Calculated properties

According to r2SCAN+U, cubic F$_6$HgNiRb (F$\bar{4}$3m, No. 216) has a formation enthalpy of -2.05 eV/atom.
According to vdW-DF-cx, hexagonal HfN$_4$NbTi$_2$ (P$\bar{6}$m2, No. 187) has a formation enthalpy of -1.76 eV/atom.
According to r2SCAN+rVV10, trigonal CIrNa$_2$ (P$\bar{3}$m1, No. 164) has a formation enthalpy of 0.29 eV/atom.
At the r²SCAN level, orthorhombic AsLiNb (Pnma, No. 62) shows a formation enthalpy of -0.61 eV/atom.